DFT results

[r²SCAN] Li2CuPdCl6 in P1: V/N = 21 Å³ per atom
[r²SCAN] Pd2MnAl in P4/mmm: principal EFG component Vzz at the Pd site = -2.51 ×10²¹ V/m², EFG asymmetry parameter η at the Pd site = 0.33, absolute value of the nuclear quadrupole coupling constant of palladium = 40.0 MHz, max. NQR freq. (Pd) = 11.8 MHz, principal EFG component Vzz at the Mn site = 2.05 ×10²¹ V/m², EFG asymmetry parameter η at the Mn site = 0.00
[r²SCAN] Y11Nb3O24 in P1: electron m* at 4° relative to [10−1] = 7.2 mₑ, conduction-band effective mass at 4° to the b direction = 14 mₑ
[GGA-PBEsol] Zr3RhGa5(10-10) surface in P-62m, slab thickness = 11.4 Å: surface energy = 1.7 J/m²
[r²SCAN+rVV10 shifted to the HSE06 gap] RbKSnBr4 in I4mm: calculated offset of the absorption onset above the band gap = 0.00 eV, direct-transition absorption coefficient α(589 nm) = 11 per μm, ideal solar conversion efficiency of a 0.5 micron thick PV cell without phonon-assisted absorption = 32.2 %
[r²SCAN+D3(BJ)] CdI2-type SiS2, +1% strain applied along the [11-20] axis: lowest optical phonon frequency at Γ (imaginary shown as negative) = 239.5 cm^-1
[r²SCAN+U] Zn3MnFe8O16 in P-4m2: net magnetic moment μ = 0.0 Bohr magnetons per atom
[r²SCAN] ScFe4Ru in F-43m: ε2^inter(0.5 eV) = 40, ε2^inter(0.75 eV) = 60, ε2^inter(1 eV) = 48, ε2^inter(1.25 eV) = 37, ε2^inter(1.5 eV) = 38, ε2^inter(2 eV) = 32
[HSE06] Cs2Mg(SeO3)2 in R-3m: calculated lowest direct bandgap = 6.02 eV, calculated Eg (with SOC) = 6.00 eV
[r²SCAN] NbCo4B2 in Cmmm: site-resolved magnetic moment (Nb) = 0.06 μB, site-resolved magnetic moment (B) = -0.05 μB
[r²SCAN] Ta2Nb3W2 in C2/m: average Bader charge of Ta = 0.27 e, average Bader charge of Nb = 0.34 e, average Bader charge of W = -0.78 e
[r²SCAN+U] scheelite-type LiGdMo2O8 in I-4: V/N = 12 Å³ per atom
[r²SCAN+rVV10] La3MnGaSe7 in P6_3: B0 = 54 GPa
[r²SCAN] La3MgRh in C2/m: optical reflectivity R at 450 nm = 52 %, optical reflectivity R at 550 nm = 56 %, optical reflectivity R at 633 nm = 61 %, optical reflectivity R at 650 nm = 62 %
[r²SCAN] mattagamite (CoTe2): optical reflectivity R at 450 nm = 44 %, optical reflectivity R at 550 nm = 44 %, optical reflectivity R at 633 nm = 47 %, optical reflectivity R at 650 nm = 46 %
[r²SCAN] HgMg3TeSe3 in Amm2: electron effective mass m* = 0.15 mₑ
[r²SCAN+rVV10] K2LiTbCl6 in P21/c: splitting of the top two valence bands = 0.00 eV
[HSE06] delafossite CuAlO2 in R-3m, +3% strain applied along the [1-100] axis (remark: doubtful: the result may have an error that comes from the set-up or the analysis): calculated bandgap = 3.4 eV
[r²SCAN + spin-orbit coupling] BaZn2O3 in Immm, electrons: peak thermoelectric power factor per relaxation time at room temperature = 2.3 ×10¹⁰ W/(m K² s), peak thermoelectric power factor per relaxation time at 600 K = 6.4 ×10¹⁰ W/(m K² s), peak thermoelectric power factor per relaxation time at 900 K = 12 ×10¹⁰ W/(m K² s)
[r²SCAN] HfPtCuZn in F-43m: position of the reflectivity dip = 490 nm, reflectivity at the dip = 27 %
[r²SCAN+rVV10] Rb4RhSbBr12 in P4/mmm: V/N = 32 Å³ per atom
[r²SCAN] Sr3Cu2Cd2P4 in P-3m1: in-plane (ab) hole effective mass = 0.22 mₑ, c-axis hole mass mh,c = 7.3 mₑ
[r²SCAN] ferrite (Fe): net magnetic moment μ = 2.6 Bohr magnetons per atom; vs measured: saturation moment per atom 2.216 μB (extrapolated to 0 K)
[r²SCAN+rVV10] Ge5Te4Se(1 0 1) surface in C2/m, Ge5Te4Se termination above Ge5Te4Se, from the bulk band edges: E_vac − E_VBM = 4.1 eV